1. orthorhombic Zn3SeTe2 (space group No. 21): DFT-PBEsol unit-cell volume (Z = 2) 279.8 Å³
2. orthorhombic disodium disilicate (space group No. 37): DFT-r2SCAN unit-cell volume (36 atoms) 492.1 Å³
3. orthorhombic ordered SnNBr0.5I0.5 (space group No. 25): r2SCAN+D3(BJ) unit-cell volume (6 atoms) 135.9 Å³, volume per atom 22.64 Å³
4. hexagonal CsHf3SnSb4 (space group No. 191): r2SCAN+rVV10 unit-cell volume (9 atoms) 272.8 Å³